Computed values

AMSET (on r²SCAN's bands) gives CaB2C2 (I4/mcm, #140) a mobility of electrons in the photodiode of 216.0 cm²/(V s) and a mobility of holes in the photodiode of 225.6 cm²/(V s).